DFT results

Mg2VO3(PO4) in Cm by r2SCAN -> highest polar longitudinal optical phonon frequency 1160 cm-1
Sr2PdO4 in Pbam by r2SCAN -> highest polar longitudinal optical phonon frequency 594 cm-1
calcium manganese oxide CaMn4O6 in P2_1 by r²SCAN+U and HSE06 -> highest polar longitudinal optical phonon frequency 715 cm-1
Ag3AsS4 in Pmn2_1 by r2SCAN -> highest polar longitudinal optical phonon frequency 393 cm-1